We ran r2SCAN on Ce2PbNa3S6 (C2/m) and found that its magnetisation is 0.040 T and its spin polarisation at Fermi level is 100 %.
When Ca4ZrSi4O14·5H2O (P1) is calculated with HSE06, the calculated least direct gap is 5.91 eV.
We ran r2SCAN on Y3Zn9In2 (Immm) and found that its resistivity times mean free path along worst axis is 27.4 ×10⁻¹⁶ Ω m².
When RaB2C2 (I4/mcm) is calculated with r2SCAN shifted to the HSE06 gap, the calculated onset above band gap is 0.72 eV, the onset of direct absorption at 10 per μm is 1.41 eV, the direct absorption at 589 nm is 35 per μm and the efficiency of an ideal solar cell 0.5 μm thick by direct absorption is 5.7 %.
When In4Se3S2 (C2/m) is calculated with r2SCAN+rVV10, the field gradient Vzz (S) is -3.40 ×10²¹ V/m², the field gradient's asymmetry (S) is 0.92, the quadrupole coupling size (S) is 5.71 MHz and the highest NQR line (S) is 3.23 MHz.
When Au2Y3 (P4/mbm) is calculated with r2SCAN, the reflectance (450 nm) is 53 %, the reflectance (550 nm) is 63 %, the reflectance (633 nm) is 65 % and the reflectance (650 nm) is 66 %.
We ran r2SCAN+rVV10 on Cu3MgBa2Sb4 (P-4m2) and found that its formation energy is -0.6 eV/atom.
When Ca2La3Mg3 (Immm) is calculated with r2SCAN, the density is 3.46 g/cm³.